[PBE] TmCr5Cd in P63/mmc, no. 194: volume of the conventional unit cell (Z = 4) = 436.8 Å³
[MACE-MPA-0 (machine-learned potential)] MnZnTe2 in Cm: cell volume V = 251.2 Å³, number of atoms in the cell = 8, volume per atom = 31.40 Å³